Computed values

| Compound | Symmetry | Theory | Result |
|---|---|---|---|
| bcc Pt | - | rSCAN | unit cell volume 31.03 Å³; number of atoms in the cell 2 |
| NaLa2Th2Os | P-3m1 | DFT (PBEsol) | unit cell volume (6 atoms) 198.8 Å³ |
| Ru2TeO6 | #136 | hybrid DFT (HSE06) | unit cell volume (18 atoms) 195.7 Å³ |
| barium lutetium oxide Ba2Lu2O5 | #12 | DFT (r2SCAN) | unit cell volume (Z = 2) 322.3 Å³; volume per atom 17.91 Å³ |